Q: What does DFT-PBEsol give for ordered Cd<sub>0.5</sub>Mg<sub>0.5</sub>Se<sub>0.25</sub>Te<sub>0.75</sub> (space group P3m1, no. 156)?
A: The cell volume (8 atoms) is 254.6 Å³.

Task: estimate the DFT-r2SCAN result for Li4MnFe3(BO3)4 (space group P1).
Answer: cell volume (Z = 1) 229.4 Å³

Task: estimate the r²SCAN+U result for MgAl<sub>4</sub>V<sub>3</sub>B<sub>4</sub>O<sub>16</sub> (space group Pm, no. 6).
Answer: cell volume 501.8 Å³, number of atoms in the cell 56 and volume per atom 8.960 Å³

Task: estimate the DFT-r2SCAN result for the W-Os-Ga compound W<sub>2</sub>OsGa (space group P4/nmm, no. 129).
Answer: cell volume 119.9 Å³ and number of formula units Z 2

Q: What does DFT-PBEsol give for L1₂-ordered AgPd<sub>3</sub>?
A: The cell volume is 59.97 Å³ and the number of formula units Z is 1.

Task: estimate the r²SCAN+rVV10 result for the potassium gallium telluride KGaTe<sub>2</sub> (space group I4/mcm, no. 140).
Answer: cell volume 504.0 Å³ and number of atoms in the cell 16

Task: estimate the DFT-r2SCAN result for CsCuF3 (space group I4/mcm).
Answer: cell volume 327.2 Å³ and number of atoms in the cell 20

Task: estimate the r²SCAN+rVV10 result for BaRu<sub>2</sub>O<sub>5</sub>F<sub>2</sub> (space group C2, no. 5).
Answer: cell volume 317.6 Å³ and number of atoms in the cell 20